{"compound": "Hg5ZnS2Te4", "space_group": "P3m1", "method": "Stillinger-Weber (force field)", "unit-cell volume [Å³]": 355.6, "number of formula units Z": 1, "volume per atom [Å³]": 29.64}
{"compound": "Co3Zn4", "space_group": "R-3m", "method": "r2SCAN", "remark": "doubtful: the cells may differ in a second way, such as a distortion that only some of them made, so their differences needn't come from the stated change", "conventional cell volume (hexagonal axes, Z = 3) [Å³]": 261.1}
{"compound": "AlGa4NAs4", "space_group": "R3m", "method": "PET-OMAD-S (machine-learned potential)", "volume of the unit cell (hexagonal axes) [Å³]": 601.1, "number of formula units Z": 3, "volume per atom [Å³]": 20.04}
{"compound": "FrCuO2", "space_group": "Cmcm", "method": "PBEsol", "cell volume (Z = 4) [Å³]": 357.8}